DFT results

* tetragonal RbLiZnO2 in I-4m2, Li-site Cd (CdLi), site fraction 1/5: SG4 (remark: doubtful: it includes the strain energy of another functional's geometry) ΔE_sub 3.95 eV
* Pb5SnS3Se3 in Pmm2, N substituting for S (site 1 of 3), 1 in 12: r²SCAN+rVV10 (remark: doubtful) ΔE_sub 3.38 eV
* MnGaGe in P4/nmm, Zr substituting for Mn, 1 in 8: GGA-PBEsol ΔE_sub 0.06 eV
* hexagonal BaPtBi in P-6m2, Ba-site La (LaBa), site fraction 1/8: GGA-PBEsol ΔE_sub -0.31 eV
* orthorhombic Ca2SnO4 (dicalcium stannate) in Pbam, Ca-site In (InCa), site fraction 1/8: GGA-PBEsol ΔE_sub 4.67 eV
* monoclinic Ta4MoSe10 in Cm, Ta-site Sb (SbTa) (site 3 of 4), site fraction 1/12: HSE06+D3(BJ) (remark: doubtful: the cell isn't fully relaxed) ΔE_sub 4.10 eV
* cubic IrCo2Ga in F-43m, Co-site Au (AuCo) (next to 4 Co and 4 Ir), site fraction 1/16: r²SCAN (remark: doubtful: it includes the strain energy of another functional's geometry) ΔE_sub 1.13 eV
* tetragonal TiCu8 in I4/mmm, Cu-site Mn (MnCu) (next to 10 Cu and 2 Ti), site fraction 1/24: HSE (remark: doubtful: it includes the strain energy of another functional's geometry) ΔE_sub -0.28 eV